Simulation summary

Q: What does r²SCAN give for potassium nitrite (KNO2) (Cm)?
A: The abs(CQ) for N is 5.92 MHz, the highest ν_NQR(N) is 4.94 MHz, the Vzz(O) is -19.8 ×10²¹ V/m², the electric field gradient asymmetry η at the oxygen nucleus is 0.53, the abs(CQ) for O is 12.3 MHz and the highest ν_NQR(O) is 3.51 MHz.

Task: estimate the r²SCAN result for a-B40Mo44Ti10W6 (remark: a learned potential made the glass; this method failed its lab check).
Answer: total thermal conductivity at 600 K 9.67 W/m-K

Task: estimate the r2SCAN with HSE06 band edges result for La(Ca) in Ca2TiSnSi2O10 (P-1) (remark: further charges may be stable).
Answer: 0–0 transition energy for hole capture starting from charge state 0 3.79 eV, lattice reorganization energy λ (h⁺ capture, initial q = 0) 1.04 eV, mean phonon energy Eph for capture of a hole by the 0 charge state 81 meV, lower limit on the Huang–Rhys factor for hole capture by a center of charge 0 12.9, classical hole capture barrier (q = 0) 1.82 eV and emission peak energy for radiative hole capture in charge state 0 2.75 eV

Task: estimate the r2SCAN+U result for CoB2O4 (Cc).
Answer: computed direct band gap 3.77 eV

Task: estimate the PBE0 result for the V(Zr)–V(O) complex in HZO (HfZrO4) (Pc) (ordered mixed crystal) (remark: v_Zr can rearrange into a lower defect).
Answer: association energy for (V(O)-V(Zr))²⁻ from V(O)²⁺ + V(Zr)⁴⁻ (> 0 is attractive) 3.02 eV, association energy for (V(O)-V(Zr))³⁻ from V(O)⁺ + V(Zr)⁴⁻ (> 0 is attractive) 1.71 eV and association energy for (V(O)-V(Zr))⁴⁻ from V(O)⁰ + V(Zr)⁴⁻ (> 0 is attractive) 0.19 eV

Q: What does r²SCAN give for Rh4ZnTlGa2 (I4/mmm)?
A: The crystallographic density Dx is 11.77 g/cm^3, the cohesive energy of the solid is 4.37 eV/atom and the DOS(EF) is 0.332 per eV per atom.

Q: What does r²SCAN give for Ba3Au2Zn4 (C2/m)?
A: The E_form is -0.5 eV/atom.

Task: estimate the r²SCAN result for MgMnRhCu (I-4m2).
Answer: density of states at the Fermi energy 0.26 per eV per atom

Q: What does PBEsol give for ScGa2AlN4 (Cmmm) (+3% biaxial strain in the (010) plane) (remark: doubtful: two programs disagree under PBEsol)?
A: The lowest zone-centre optic mode frequency (negative when imaginary) is 94.88 1/cm.

Q: What does r2SCAN+U give for Na4CoO3 (Cc)?
A: The E_form is -1.4 eV/atom.

Task: estimate the r²SCAN result for HfPdIn (P-62m).
Answer: R at λ = 450 nm 50 %, R at λ = 550 nm 57 %, R at λ = 633 nm 53 % and R at λ = 650 nm 54 %

Q: What does PBEsol give for NbRuSi (I4mm)?
A: The second-order elastic constant C13 is 170.8 GPa, the second-order elastic constant C33 is 343.6 GPa, the second-order elastic constant C44 is 101.3 GPa, the unscreened plasma energy averaged over polarisation directions is 4.385 eV, the in-plane Drude plasma frequency is 4.553 eV and the ωp ∥ c is 4.029 eV.

Task: estimate the r²SCAN result for largely disordered CaNb deposited on Al2O3, interfacial oxygen 4.5 nm⁻² (remark: a learned potential made the glass).
Answer: Φm,vac (separated metal slab) 2.856 eV

Task: estimate the r²SCAN result for AgHg2PdF8 (P2/m).
Answer: conduction-band effective mass along b 1.7 mₑ, c-axis electron effective mass 9.8 mₑ and electron effective mass along [100] 45 mₑ

Task: estimate the r²SCAN result for BaAg2S2 (P-3m1).
Answer: shear modulus μ 19.3 GPa, elastic modulus 51.9 GPa, negative ratio of transverse to axial strain 0.34, crystallographic density Dx 5.75 g/cm^3, modulus of hydrostatic compression 55.5 GPa and universal anisotropy factor AU 0.86

Q: What does HSE06 give for NbAuAl2 (P4/mmm) (under biaxial strain of -2% in the (100) plane)?
A: The lowest zone-centre optic mode frequency (negative when imaginary) is 92.44 1/cm.